crystal	symmetry	functional	result
W2Ni3Si	P63/mmc	SevenNet-l3i5 (machine-learned potential)	cell volume 147.3 Å³; number of atoms in the cell 12
Co2 Mn1 Ni1	I-4m2	PBEsol	cell volume (8 atoms) 82.40 Å³
C2 Ta1 Zr1	P4/mmm	PET-OMAD-S (machine-learned potential)	cell volume (Z = 1) 46.82 Å³
Al3 Ga1 Sb4	Cm	PET-OMAD-S (machine-learned potential)	cell volume 463.6 Å³; number of formula units Z 2; volume per atom 28.97 Å³
F2 H4 O2 Zn1	C2/m	r²SCAN+rVV10	cell volume 143.6 Å³; number of atoms in the cell 18; volume per atom 7.977 Å³
Fe4 O5	Cmcm	r²SCAN+U	cell volume 361.4 Å³; number of formula units Z 4; volume per atom 10.04 Å³
NaCu3TiSe4	P-43m	r²SCAN	cell volume (Z = 1) 201.2 Å³
Ir2 La1 Mg1 Si1	P4/nmm	PBE	cell volume 194.0 Å³; number of atoms in the cell 10; volume per atom 19.40 Å³